* Sn2SiGeO8 [Pmma]: r2SCAN unit cell volume 247.2 Å³, number of atoms in the cell 24
* Bi2SeTe2 [R-3m]: LDA volume of the conventional unit cell (hexagonal axes) 458.7 Å³, number of atoms in the cell 15, volume per atom 30.58 Å³
* Mg3ZnO4 [Cmmm]: PBEsol unit cell volume 151.0 Å³, number of formula units Z 2
* Sr4SeS3 [Pm-3m]: WC unit-cell volume 220.1 Å³, number of atoms in the cell 8, volume per atom 27.52 Å³
* CaLa2ZrO6 [P21/c]: SevenNet-0+D3(BJ) (machine-learned potential) unit cell volume 290.0 Å³, number of formula units Z 2, volume per atom 14.50 Å³
* Y2Pt2SbAs [P-4m2]: PBE unit cell volume (6 atoms) 139.1 Å³
* InSbSe [P3m1]: r2SCAN+rVV10 unit cell volume 188.9 Å³, number of atoms in the cell 6
* MgSnSi2O6 [R-3]: rev-vdW-DF2 cell volume (hexagonal axes) 754.7 Å³, number of atoms in the cell 60, volume per atom 12.58 Å³
* α-chromia: LDA conventional cell volume (hexagonal axes) 265.8 Å³, number of atoms in the cell 30, volume per atom 8.861 Å³
* InGa3P3Sb [Pm]: r2SCAN cell volume 189.5 Å³, number of formula units Z 1
* HfTi2Te6 [P-31m]: vdW-DF3-opt1 volume of the unit cell (Z = 1) 245.0 Å³, volume per atom 27.22 Å³
* In2Ga2Sn3 [P-1]: PET-MAD-S 1.6 (machine-learned potential) (remark: doubtful: it relaxed to a cell whose proportions differ from the given one's by over 8%) unit cell volume 178.9 Å³, number of atoms in the cell 7